Calculated properties

* Br5KPdTl2 (space group P4/mmm): r2SCAN+rVV10 magnetic moment per formula unit 0.00 μB
* S14Se10Te6W15 (space group P-6): HSE06+D3 magnetic moment per formula unit 0.00 μB
* FeThF6 (space group I4/mmm): r2SCAN+U magnetic moment per formula unit 4.0 μB
* K6Nb5O28V5 (space group P31m): r²SCAN magnetic moment per formula unit 0.00 μB
* NaBa3Cu2Se3F3 (space group Pmmn): HSE magnetic moment per formula unit 0.00 μB
* BNi4Th (space group P6/mmm): r²SCAN magnetic moment per formula unit 0.00 μB
* AlLiNi3O5 (space group C2/m): PBE+U magnetic moment per formula unit 0.00 μB
* CsAu(OH)4 (space group Amm2): r2SCAN+rVV10 magnetic moment per formula unit 0.00 μB
* As2CdSr2 (space group Cmc2_1): r2SCAN+rVV10 magnetic moment per formula unit 0.00 μB
* In3Sc3Zr2 (space group Immm): r²SCAN (remark: the magnetic order is undecided) magnetic moment per formula unit 0.00 μB
* ClHP2Pt2S2 (space group Pc): r²SCAN magnetic moment per formula unit 0.00 μB
* VCo (space group Pm-3m): r²SCAN magnetic moment per formula unit 2.0 μB